La$_5$Ge$_3$C (P6$_3$/mcm, #193)
functional: r²SCAN+rVV10
net spin moment: 0.00 μB/atom